YSc2InN4 [Pmmm] ((010) in-plane biaxial strain of +1.5%) was studied in DFT (r2SCAN), where its maximum distance from Y to its first-shell neighbors equals 2.368 Å and its εzz (z normal to the (010) plane) equals -1.022 %.
Y4Co3Zn [Pmm2] ((010) in-plane biaxial strain of -1%) was studied in DFT (PBEsol), where its maximum distance from Y to its first-shell neighbors equals 3.128 Å and its εzz (z normal to the (010) plane) equals 1.341 %.